{"formula": "Al5Zn", "sg": "P-6m2", "xc": "PBEsol", "cell volume V (6 atoms) [Å³]": 96.10}
{"formula": "NaTaO3", "sg": "R-3", "xc": "BLYP", "cell volume V (hexagonal axes, 30 atoms) [Å³]": 411.1}
{"formula": "W2VC3", "sg": "Cm, No. 8", "xc": "PBEsol", "cell volume V (Z = 2) [Å³]": 118.7, "volume per atom [Å³]": 9.889}
{"formula": "Co(SCN)2", "sg": "C2/m", "xc": "r2SCAN+U+rVV10", "cell volume V [Å³]": 230.7, "number of atoms in the cell": 14, "volume per atom [Å³]": 16.48}
{"formula": "BiSbTe3", "sg": "R3m, No. 160", "xc": "PET-OMat-S+D3(BJ) (machine-learned potential)", "cell volume V (hexagonal axes) [Å³]": 493.5, "number of atoms in the cell": 15}
{"formula": "HfPtS2Se2", "sg": "P2/m", "xc": "rev-vdW-DF2", "cell volume V [Å³]": 132.1, "number of atoms in the cell": 6, "volume per atom [Å³]": 22.01}
{"formula": "YBiCl6", "sg": "R3, No. 146", "xc": "PBEsol", "cell volume V (hexagonal axes) [Å³]": 802.8, "number of atoms in the cell": 24}
{"formula": "WTa2VC3", "sg": "R3m, No. 160", "xc": "PET-OMat-S (machine-learned potential)", "cell volume V (hexagonal axes) [Å³]": 242.2, "number of atoms in the cell": 21, "volume per atom [Å³]": 11.53}
{"formula": "CuGeO3 (copper metagermanate)", "sg": "Cc, No. 9", "xc": "rev-vdW-DF2", "cell volume V (20 atoms) [Å³]": 223.6}
{"formula": "Al3PS6", "sg": "P31m, No. 157", "xc": "r2SCAN+rVV10", "cell volume V [Å³]": 215.9, "number of atoms in the cell": 10}
{"formula": "cubic BaTiO3", "sg": "Pm-3m", "xc": "PBE", "cell volume V (5 atoms) [Å³]": 65.09}
{"formula": "ZrTa2N", "sg": "P4/nmm, No. 129", "xc": "r2SCAN", "cell volume V [Å³]": 123.2, "number of atoms in the cell": 8}
{"formula": "Cs3Sb2Br9 (caesium antimony bromide)", "sg": "P-3m1, No. 164", "xc": "PBEsol", "cell volume V (Z = 1) [Å³]": 514.2}
{"formula": "La2Pd9Ga8", "sg": "R-3m, No. 166", "xc": "r2SCAN", "cell volume V (hexagonal axes) [Å³]": 971.3, "number of formula units Z": 3}
{"formula": "Ca(O2)2", "sg": "Cmmm", "xc": "r2SCAN", "cell volume V (10 atoms) [Å³]": 136.5}
{"formula": "LiIn(IO3)4", "sg": "P-1", "xc": "r2SCAN+rVV10", "cell volume V [Å³]": 265.5, "number of atoms in the cell": 18}
{"formula": "Ni2GeAs", "sg": "P-6m2, No. 187", "xc": "r2SCAN", "cell volume V (4 atoms) [Å³]": 55.48, "volume per atom [Å³]": 13.87}
{"formula": "ZrIrSb", "sg": "F-43m", "xc": "r2SCAN", "cell volume V (12 atoms) [Å³]": 253.7}
{"formula": "Pt2SSe3", "sg": "P21/m, No. 11", "xc": "r2SCAN+D3(BJ)", "cell volume V [Å³]": 246.6, "number of atoms in the cell": 12, "volume per atom [Å³]": 20.55}
{"formula": "Li5CuS3", "sg": "Pm, No. 6", "xc": "r2SCAN", "cell volume V [Å³]": 135.7, "number of formula units Z": 1, "volume per atom [Å³]": 15.08}
{"formula": "K2AgCoF6", "sg": "Fm-3m, No. 225", "xc": "PET-OMat-S (machine-learned potential)", "cell volume V (Z = 4) [Å³]": 615.1, "volume per atom [Å³]": 15.38}
{"formula": "K2AgAuCl5F", "sg": "Fmm2, No. 42", "xc": "PET-MAD-S 1.6+D3(BJ) (machine-learned potential)", "cell volume V [Å³]": 1017, "number of formula units Z": 4}
{"formula": "BaPt4Ge12", "sg": "Im-3, No. 204", "xc": "r2SCAN", "cell volume V [Å³]": 662.3, "number of atoms in the cell": 34}
{"formula": "Ho3CrO6", "sg": "R-3", "xc": "r2SCAN", "cell volume V (hexagonal axes, 60 atoms) [Å³]": 790.2}